* NaTcBr5 (C2/c, monoclinic): r2SCAN+rVV10 electron density-of-states effective mass 4.9 m_e, CB effective density of states at room temperature 2.8e+20 per cm³, gap to the next-higher conduction band in the same spin channel 0.00 eV, hole mass 1.5 m_e, DOS effective mass m*_DOS (holes) 2.3 m_e, valence band effective density of states Nv at room temperature 8.5e+19 per cm³
* BaCuAs2O7 (P21/c): r²SCAN electron density-of-states effective mass 19 m_e, CB effective density of states at room temperature 2.2e+21 per cm³, gap to the next-higher conduction band in the same spin channel 0.00 eV, hole mass 18 m_e, DOS effective mass m*_DOS (holes) 12 m_e, valence band effective density of states Nv at room temperature 1e+21 per cm³
* RbMgScBr6 (P-31c, trigonal): r2SCAN+rVV10 electron density-of-states effective mass 9.9 m_e, CB effective density of states at room temperature 7.8e+20 per cm³, energy distance from the lowest conduction band to the next 0.00 eV, hole mass 3.7 m_e, DOS effective mass m*_DOS (holes) 9.4 m_e, valence band effective density of states Nv at room temperature 7.2e+20 per cm³
* RbKZnH4 (Cmcm, orthorhombic): r²SCAN electron density-of-states effective mass 0.72 m_e, CB effective density of states at room temperature 1.5e+19 per cm³, energy distance from the lowest conduction band to the next 0.60 eV, hole mass 1.1 m_e, DOS effective mass m*_DOS (holes) 1.3 m_e, valence band effective density of states Nv at room temperature 3.7e+19 per cm³
* Te2Br (Cm, monoclinic): r2SCAN+rVV10 electron density-of-states effective mass 4.4 m_e, CB effective density of states at room temperature 2.3e+20 per cm³, energy distance from the lowest conduction band to the next 0.47 eV, hole mass 0.58 m_e, DOS effective mass m*_DOS (holes) 1.0 m_e, valence band effective density of states Nv at room temperature 2.7e+19 per cm³
* PtAu(SO4)2 (C2/m): r²SCAN electron density-of-states effective mass 4.5 m_e, CB effective density of states at room temperature 2.4e+20 per cm³, gap to the next-higher conduction band in the same spin channel 1.04 eV, hole mass 2.8 m_e, DOS effective mass m*_DOS (holes) 4.1 m_e, valence band effective density of states Nv at room temperature 2e+20 per cm³
* RbPaI6 (C2/m, monoclinic): r2SCAN+rVV10 electron density-of-states effective mass 29 m_e, CB effective density of states at room temperature 3.8e+21 per cm³, energy distance from the lowest conduction band to the next 0.13 eV, hole mass 1.1 m_e, DOS effective mass m*_DOS (holes) 1.4 m_e, valence band effective density of states Nv at room temperature 4.1e+19 per cm³
* CrZrTiO6 (P42nm, tetragonal): r2SCAN+U electron density-of-states effective mass 6.2 m_e, CB effective density of states at room temperature 3.9e+20 per cm³, gap to the next-higher conduction band in the same spin channel 0.00 eV, opposite-spin CB edge relative to the overall CB minimum 1.71 eV, hole mass 2.4 m_e, DOS effective mass m*_DOS (holes) 2.1 m_e
* Cs2NaNpF6 (Fm-3m, cubic): r²SCAN electron density-of-states effective mass 42 m_e, CB effective density of states at room temperature 6.7e+21 per cm³, gap to the next-higher conduction band in the same spin channel 0.00 eV, opposite-spin CB edge relative to the overall CB minimum 0.21 eV, DOS effective mass m*_DOS (holes) 34 m_e, valence band effective density of states Nv at room temperature 5e+21 per cm³
* Rb3Cd2MnF9 (P-3m1): r2SCAN+U electron density-of-states effective mass 0.49 m_e, CB effective density of states at room temperature 8.6e+18 per cm³, gap to the next-higher conduction band in the same spin channel 1.73 eV, hole mass 2.8 m_e, DOS effective mass m*_DOS (holes) 4.2 m_e, valence band effective density of states Nv at room temperature 2.2e+20 per cm³
* FrHTe (Amm2, orthorhombic): r2SCAN+rVV10 electron density-of-states effective mass 2.7 m_e, CB effective density of states at room temperature 1.1e+20 per cm³, energy distance from the lowest conduction band to the next 2.15 eV, hole mass 1.2 m_e, DOS effective mass m*_DOS (holes) 2.0 m_e, valence band effective density of states Nv at room temperature 7e+19 per cm³
* ordered Mg0.25Hg0.75Te (I-42m, tetragonal): r2SCAN+rVV10 electron density-of-states effective mass 0.045 m_e, CB effective density of states at room temperature 2.4e+17 per cm³, energy distance from the lowest conduction band to the next 1.76 eV, hole mass 0.58 m_e, DOS effective mass m*_DOS (holes) 1.4 m_e, valence band effective density of states Nv at room temperature 4.3e+19 per cm³
* Yb2Cu2O5 (Pna21, orthorhombic): r²SCAN electron density-of-states effective mass 12 m_e, CB effective density of states at room temperature 1.1e+21 per cm³, gap to the next-higher conduction band in the same spin channel 0.00 eV, opposite-spin CB edge relative to the overall CB minimum 0.86 eV, hole mass 6.4 m_e, DOS effective mass m*_DOS (holes) 4.7 m_e
* CsNi(CN)2Cl (I4/mmm, tetragonal): r²SCAN electron density-of-states effective mass 7.9 m_e, CB effective density of states at room temperature 5.6e+20 per cm³, gap to the next-higher conduction band in the same spin channel 0.37 eV, hole mass 2.2 m_e, DOS effective mass m*_DOS (holes) 3.8 m_e, valence band effective density of states Nv at room temperature 1.9e+20 per cm³
* NaPbBiS3 (P21/m, monoclinic): r2SCAN+rVV10 electron density-of-states effective mass 0.54 m_e, CB effective density of states at room temperature 1e+19 per cm³, energy distance from the lowest conduction band to the next 0.22 eV, hole mass 1.1 m_e, DOS effective mass m*_DOS (holes) 1.5 m_e, valence band effective density of states Nv at room temperature 4.5e+19 per cm³
* MnVCl4 (Imma, orthorhombic): r2SCAN+U electron density-of-states effective mass 4.3 m_e, CB effective density of states at room temperature 2.2e+20 per cm³, gap to the next-higher conduction band in the same spin channel 0.12 eV, hole mass 14 m_e, DOS effective mass m*_DOS (holes) 19 m_e, valence band effective density of states Nv at room temperature 2.1e+21 per cm³
* In2CrGeSe6 (C2/c, monoclinic): r2SCAN+rVV10 electron density-of-states effective mass 1.9 m_e, CB effective density of states at room temperature 6.6e+19 per cm³, gap to the next-higher conduction band in the same spin channel 0.12 eV, hole mass 2.1 m_e, DOS effective mass m*_DOS (holes) 2.5 m_e, valence band effective density of states Nv at room temperature 9.9e+19 per cm³
* LiPaNS (R-3m, rhombohedral): r²SCAN electron density-of-states effective mass 7.9 m_e, CB effective density of states at room temperature 5.6e+20 per cm³, gap to the next-higher conduction band in the same spin channel 0.13 eV, hole mass 9.2 m_e, DOS effective mass m*_DOS (holes) 17 m_e, valence band effective density of states Nv at room temperature 1.8e+21 per cm³
* Li2CuSiO4 (I-42m, tetragonal): r²SCAN electron density-of-states effective mass 12 m_e, CB effective density of states at room temperature 1e+21 per cm³, gap to the next-higher conduction band in the same spin channel 3.30 eV, hole mass 14 m_e, DOS effective mass m*_DOS (holes) 24 m_e, valence band effective density of states Nv at room temperature 3e+21 per cm³
* FeBr2Cl (Imm2, orthorhombic): r2SCAN+U+rVV10 electron density-of-states effective mass 12 m_e, CB effective density of states at room temperature 1.1e+21 per cm³, gap to the next-higher conduction band in the same spin channel 0.03 eV, hole mass 2.6 m_e, DOS effective mass m*_DOS (holes) 5.4 m_e, valence band effective density of states Nv at room temperature 3.1e+20 per cm³
* SbO(PO4) (Fddd, orthorhombic): r²SCAN electron density-of-states effective mass 0.48 m_e, CB effective density of states at room temperature 8.3e+18 per cm³, energy distance from the lowest conduction band to the next 1.59 eV, hole mass 5.3 m_e, DOS effective mass m*_DOS (holes) 5.3 m_e, valence band effective density of states Nv at room temperature 3.1e+20 per cm³
* Th(HPO3)2 (P-3m1, trigonal): r2SCAN+rVV10 electron density-of-states effective mass 6.0 m_e, CB effective density of states at room temperature 3.7e+20 per cm³, energy distance from the lowest conduction band to the next 0.09 eV, hole mass 2.9 m_e, DOS effective mass m*_DOS (holes) 2.9 m_e, valence band effective density of states Nv at room temperature 1.3e+20 per cm³
* SrPd4P6 (C2/c, monoclinic): r²SCAN electron density-of-states effective mass 0.50 m_e, CB effective density of states at room temperature 8.9e+18 per cm³, energy distance from the lowest conduction band to the next 0.75 eV, hole mass 0.43 m_e, DOS effective mass m*_DOS (holes) 1.5 m_e, valence band effective density of states Nv at room temperature 4.7e+19 per cm³
* Rb2ZnH4 (Pnma, orthorhombic): r²SCAN electron density-of-states effective mass 1.4 m_e, CB effective density of states at room temperature 4.4e+19 per cm³, energy distance from the lowest conduction band to the next 0.00 eV, hole mass 2.7 m_e, DOS effective mass m*_DOS (holes) 5.3 m_e, valence band effective density of states Nv at room temperature 3e+20 per cm³
* Li3Ra2TaN4 (C2/c, monoclinic): r²SCAN electron density-of-states effective mass 0.57 m_e, CB effective density of states at room temperature 1.1e+19 per cm³, energy distance from the lowest conduction band to the next 0.15 eV, hole mass 2.3 m_e, DOS effective mass m*_DOS (holes) 8.6 m_e, valence band effective density of states Nv at room temperature 6.4e+20 per cm³
* RbLi2BiI6 (R-3, rhombohedral): r2SCAN+rVV10 electron density-of-states effective mass 3.9 m_e, CB effective density of states at room temperature 1.9e+20 per cm³, energy distance from the lowest conduction band to the next 0.02 eV, hole mass 2.4 m_e, DOS effective mass m*_DOS (holes) 8.2 m_e, valence band effective density of states Nv at room temperature 5.9e+20 per cm³
* Tl3ScF6 (Fm-3m, cubic): r²SCAN electron density-of-states effective mass 2.0 m_e, CB effective density of states at room temperature 7e+19 per cm³, energy distance from the lowest conduction band to the next 0.74 eV, hole mass 1.5 m_e, DOS effective mass m*_DOS (holes) 3.7 m_e, valence band effective density of states Nv at room temperature 1.8e+20 per cm³
* Ra2PuTiO6 (Fm-3m, cubic): r²SCAN electron density-of-states effective mass 32 m_e, CB effective density of states at room temperature 4.5e+21 per cm³, gap to the next-higher conduction band in the same spin channel 0.00 eV, DOS effective mass m*_DOS (holes) 33 m_e, valence band effective density of states Nv at room temperature 4.7e+21 per cm³, valence-band separation Ev1 − Ev2 within the VBM spin channel 0.05 eV
* C8H16LiNO (P-1, triclinic): r2SCAN+rVV10 electron density-of-states effective mass 4.5 m_e, CB effective density of states at room temperature 2.4e+20 per cm³, energy distance from the lowest conduction band to the next 0.07 eV, hole mass 5.6 m_e, DOS effective mass m*_DOS (holes) 5.8 m_e, valence band effective density of states Nv at room temperature 3.5e+20 per cm³
* Sr2NI (P63/mmc, hexagonal): r2SCAN+rVV10 electron density-of-states effective mass 1.6 m_e, CB effective density of states at room temperature 5e+19 per cm³, energy distance from the lowest conduction band to the next 0.15 eV, hole mass 10 m_e, DOS effective mass m*_DOS (holes) 27 m_e, valence band effective density of states Nv at room temperature 3.6e+21 per cm³
* C11H12O4 (P-1, triclinic): r2SCAN+rVV10 electron density-of-states effective mass 9.5 m_e, CB effective density of states at room temperature 7.4e+20 per cm³, energy distance from the lowest conduction band to the next 0.00 eV, hole mass 9.0 m_e, DOS effective mass m*_DOS (holes) 9.0 m_e, valence band effective density of states Nv at room temperature 6.8e+20 per cm³
* rock-salt KCl: r2SCAN+rVV10 electron density-of-states effective mass 0.45 m_e, CB effective density of states at room temperature 7.5e+18 per cm³, energy distance from the lowest conduction band to the next 2.96 eV, hole mass 3.5 m_e, DOS effective mass m*_DOS (holes) 6.9 m_e, valence band effective density of states Nv at room temperature 4.6e+20 per cm³